DFT results

GGA-PBEsol run on η-Nb3Cr3C finished: volume of the conventional unit cell (112 atoms) = 1490 Å³